Simulation summary

When TiCsSe₂ in C2/c ((100) in-plane biaxial strain of -3%) is calculated with MGGAC, the maximum local spin moment is 0.908 μ_B. We ran HISS on CoBa₂N₂ in C2/m and found that its maximum local spin moment is 1.648 μ_B. When CoAuLi₂O₄ in Pm is calculated with mBEEF, the maximum local spin moment is 1.599 μ_B. We ran HSE on NdAs₂O₄Cl in P4/mmm and found that its maximum local spin moment is 2.825 μ_B.